Computed values

hexagonal Ti4ZnInN2 [#187] | TM | unit-cell volume 108.4 Å³ | number of formula units Z 1
trigonal SrTi2Si2 [#164] | PBE | unit-cell volume (5 atoms) 120.2 Å³
cubic Sc2RuCo [#225] | vdW-DF-C09 | unit-cell volume (Z = 4) 243.5 Å³
rhombohedral TiGaH6 [#166] | LDA | unit-cell volume (hexagonal axes) 147.4 Å³ | number of atoms in the cell 24
rhombohedral ZrTaC2 [#166] | PBEsol | unit-cell volume (hexagonal axes) 141.2 Å³ | number of atoms in the cell 12
tetragonal YPd2Ge2 [#139] | r2SCAN+SOC | unit-cell volume 182.0 Å³ | number of atoms in the cell 10 | volume per atom 18.20 Å³
rhombohedral PbGeSi3 [#160] | r2SCAN | unit-cell volume (hexagonal axes, 30 atoms) 724.1 Å³
orthorhombic ordered In0.5Ga0.5Te0.75S0.25 [#63] | r2SCAN | unit-cell volume (32 atoms) 938.1 Å³
monoclinic Ba3Pt2As4 [#12] | r2SCAN+rVV10 | unit-cell volume 470.0 Å³ | number of formula units Z 2
cubic Ir3Pt [#221] | PBEsol | unit-cell volume 57.08 Å³ | number of formula units Z 1
cubic CsPaO3 [#227] | r2SCAN | unit-cell volume 1604 Å³ | number of formula units Z 16
NaCl-type AlAs | LDA | unit-cell volume (Z = 4) 142.5 Å³
rhombohedral SrScS2 [#166] | PET-OMat-S (machine-learned potential) | unit-cell volume (hexagonal axes, 12 atoms) 263.8 Å³
orthorhombic ordered Ba0.5Sr0.5ZrO3 [#38] | rigid-ion Morse (force field) (remark: doubtful) | unit-cell volume (20 atoms) 291.6 Å³
monoclinic ordered W0.5Mo0.5O3 [#6] | rev-vdW-DF2 | unit-cell volume 101.8 Å³ | number of atoms in the cell 8
trigonal RbGaThBr6 [#163] | r2SCAN+rVV10 | unit-cell volume (Z = 2) 711.9 Å³
monoclinic CdMg2ZnS3Se [#8] | r2SCAN+rVV10 | unit-cell volume 368.9 Å³ | number of formula units Z 2
orthorhombic Ta2Nb2Pd [#69] | r2SCAN | unit-cell volume (20 atoms) 346.8 Å³
hexagonal VIr3 [#194] | HSE06 | unit-cell volume 108.5 Å³ | number of formula units Z 2
RbRhTe2 [P-3m1] | r2SCAN+rVV10 | unit-cell volume 116.8 Å³ | number of atoms in the cell 4
monoclinic Ca2Zn(PO4)2 [#12] | r2SCAN | unit-cell volume (Z = 2) 336.4 Å³ | volume per atom 12.94 Å³
Ga2Al2Te5Se [P1] | PBEsol | unit-cell volume 296.8 Å³ | number of formula units Z 1
monoclinic Cs3BiTe3 [#15] | r2SCAN+rVV10 | unit-cell volume 2743 Å³ | number of atoms in the cell 56
trigonal CuAuSn2 [#164] | r2SCAN | unit-cell volume (4 atoms) 82.64 Å³